Simulation summary

crystal; symmetry; method; result
TmAg2In; Fm-3m; r²SCAN; "unit cell volume (16 atoms) 335.8 Å³; volume per atom 20.99 Å³"
cubic perovskite SrFeO3; Pm-3m; r²SCAN; "unit cell volume 56.12 Å³; number of atoms in the cell 5"
hexagonal CaZn₅; No. 191; PBEsol; "unit cell volume (Z = 1) 100.7 Å³; volume per atom 16.78 Å³"
Hf2NiSi2; P4/mbm; HSE06; "unit cell volume 155.9 Å³; number of atoms in the cell 10"